Computed values

compound  space group  functional  result
LaLuO₇Si₂  C2, monoclinic  PBEsol  unit cell volume (Z = 2) 295.8 Å³
Ga₃In₄P₆Sb  R3m, rhombohedral  HSE06  unit cell volume (hexagonal axes, Z = 3) 1033 Å³; volume per atom 24.61 Å³
AlB₇P₈  Pmm2, orthorhombic  rev-vdW-DF2  unit cell volume 270.7 Å³; number of atoms in the cell 16
gadolinium(III) fluoride  P6₃/m, hexagonal  r2SCAN  unit cell volume (8 atoms) 113.0 Å³; volume per atom 14.12 Å³
Y6In2O  Fm-3m  MACE-MPA-0 (machine-learned potential)  unit cell volume (Z = 4) 931.9 Å³
Pb₆S₅Se  C2/m, monoclinic  PET-OMat-S (machine-learned potential)  unit cell volume (24 atoms) 661.8 Å³; volume per atom 27.57 Å³
Ba₂O₅W  Pnma, orthorhombic  HSE06  unit cell volume 491.5 Å³; number of atoms in the cell 32
Al₃Cu  Pm3̄m, cubic  LDA  unit cell volume 57.13 Å³; number of atoms in the cell 4
hexagonal zinc monosulfide  -  r2SCAN  unit cell volume (4 atoms) 78.24 Å³
AgNa₃O₁₄Te₄  C2/m, monoclinic  r2SCAN  unit cell volume (Z = 2) 548.4 Å³
MoTi  Cmmm, orthorhombic  rVV10  unit cell volume 64.97 Å³; number of formula units Z 2; volume per atom 16.24 Å³
Ge₅Te₆  R3̄m, rhombohedral  rev-vdW-DF2  unit cell volume (hexagonal axes) 904.2 Å³; number of formula units Z 3; volume per atom 27.40 Å³
MoB  I41/amd  SevenNet-l3i5 (machine-learned potential)  unit cell volume 167.6 Å³; number of formula units Z 8; volume per atom 10.47 Å³
C₂NbV₂  R3̄m, rhombohedral  HSE06  unit cell volume (hexagonal axes) 163.1 Å³; number of formula units Z 3
Ta3Nb3Mo2  R-3m  r2SCAN  unit cell volume (hexagonal axes) 415.4 Å³; number of atoms in the cell 24
ordered Ba₂Al₀.₅In₀.₅SnAs  Pm, monoclinic  MACE-MPA-0 (machine-learned potential)  unit cell volume (10 atoms) 375.6 Å³; volume per atom 37.56 Å³